Simulation summary

Q: What does HSE06 give for Li3(TeO3)(OH) (P21/m)?
A: The calculated smallest direct band-gap energy E_g,dir is 5.19 eV, the calculated band gap including spin-orbit coupling is 5.00 eV and the calculated direct band gap with SOC is 5.17 eV.

Task: estimate the r2SCAN result for PbGaPuO5 (C2/c).
Answer: m(Pu) 2.74 μB

Task: estimate the r2SCAN result for Ba3Ta4O12 (Im-3m).
Answer: calculated band gap 0.00 eV

Task: estimate the r²SCAN+rVV10 result for AgTeS2 (Pmn21) (remark: has imaginary modes).
Answer: minimum phonon frequency (negative if imaginary) -77 cm⁻¹ and maximum phonon frequency 386 cm⁻¹